First-principles data

At the r2SCAN level, B1 barium sulphide shows a unit cell volume of 267.1 Å³ and a number of formula units Z of 4.